Simulation summary

* (Gd0.25Y0.75)2WO6 (space group P2_12_12_1, No. 19), configurationally random alloy: r2SCAN interaction parameter 0.012 eV per shared site, density 6.92 g/cm³, volume above Vegard's law 0.0 %